Simulation summary

Sc2Zr2N3 (No. 12) by phonons alone in r2SCAN, at 300 K => electron λ_mfp (300 K, r2SCAN, any SOC correction applied) 6.2 nm, phonon-limited electrical resistivity at 300 K 39.07 μΩ-cm
C54 TiSi2 (No. 70) by phonons alone in r2SCAN, at 300 K => electron λ_mfp (300 K, r2SCAN, any SOC correction applied) 12.2 nm, phonon contribution to the electrical resistivity at 300 K at the r2SCAN level, with any spin-orbit coupling (SOC) correction included 11.13 μΩ-cm
Sc3Zn3O (No. 227) by phonons alone in r2SCAN, at 300 K => electron λ_mfp (300 K, r2SCAN, any SOC correction applied) 3.6 nm, phonon-limited electrical resistivity at 300 K 109.41 μΩ-cm
Y6C2O2N (No. 12) by phonons alone in r2SCAN, at 300 K => electron λ_mfp (300 K, r2SCAN, any SOC correction applied) 9.4 nm, phonon-limited electrical resistivity at 300 K 35.00 μΩ-cm